Simulation summary

Task: estimate the r2SCAN meta-GGA result for Pd3Hg (I4/mmm, #139).
Answer: 4d-projected local density of states at the Fermi level per eV per palladium atom 0.59 and 5d-projected local density of states at the Fermi level per eV per mercury atom 0.016

Task: estimate the r2SCAN meta-GGA result for ordered SnAs0.5P0.5 (Amm2, #38).
Answer: 5s-projected local density of states at the Fermi level per eV per tin atom 0.12, 5p-projected local density of states at the Fermi level per eV per tin atom 0.18, 4s-projected local density of states at the Fermi level per eV per arsenic atom 0.030, 4p-projected local density of states at the Fermi level per eV per arsenic atom 0.17 and 3p-projected local density of states at the Fermi level per eV per phosphorus atom 0.21